First-principles data

When carbon diselenide [P4₂/mnm] (at 2 GPa) is calculated with r2SCAN+D3(BJ), the electron effective mass is 0.71 electron masses.
We ran r2SCAN+rVV10 on C₁₄H₁₀N₄ [P2₁/c] and found that its electron effective mass is 1.80 electron masses.
We ran r²SCAN on NbCeN₃ [P2₁/m] and found that its electron effective mass is 9.40 electron masses.
When InScY₂N₄ [Pmm2] is calculated with AK13, the electron effective mass is 0.40 electron masses.
When TiCrMnO₆ [P4₂nm] is calculated with r2SCAN+U, the electron effective mass is 3.20 electron masses.
When chromic anhydride [Ama2] is calculated with r2SCAN+rVV10, the electron effective mass is 7.80 electron masses.
We ran r²SCAN on Zn₃Cd₃S₂Se₄ [Pm] and found that its electron effective mass is 0.13 electron masses.
When rubidium lead trichloride [R3̄c] (in the RbPbBr₃ lattice) is calculated with r2SCAN+SOC, the electron effective mass is 0.34 electron masses.